DFT results

formula  symmetry  functional  result
YCrGe₂  Cmcm  DFT-PBEsol  cell volume V (16 atoms) 306.9 Å³
bcc W  -  DFT-PBEsol  volume of the conventional unit cell (2 atoms) 31.40 Å³
Cs2TeI6  Fm-3m  revPBE+D3  cell volume (36 atoms) 1620 Å³; volume per atom 45.01 Å³
Fe₆SnGe  P-6m2  DFT-r2SCAN  unit cell volume 105.9 Å³; number of formula units Z 1
Sc₂HfFe₅Co  P-3m1  DFT-r2SCAN  conventional cell volume 259.9 Å³; number of formula units Z 2
Zr₃Sn  Pm-3m  OFR2  unit-cell volume 87.18 Å³; number of formula units Z 1; volume per atom 21.80 Å³
YRh₃C  Pm-3m  r2SCAN+D3(BJ)  cell volume V (Z = 1) 70.62 Å³
Mo₁₅Ru  Pm-3m  DFT-r2SCAN  unit cell volume 249.0 Å³; number of formula units Z 1; volume per atom 15.56 Å³